compound, symmetry, functional, result
Sc5InN5, "P4/mmm, no. 123", r2SCAN meta-GGA, formation energy -1.9 eV per atom
Ba2(H2PO3)2(C2O4), "C2/c, no. 15", r2SCAN+rVV10, elastic tensor component C11 86.9 GPa; elastic tensor component C12 36.6 GPa; elastic tensor component C13 36.5 GPa; elastic tensor component C22 75.2 GPa; elastic tensor component C23 33.1 GPa; elastic tensor component C33 111 GPa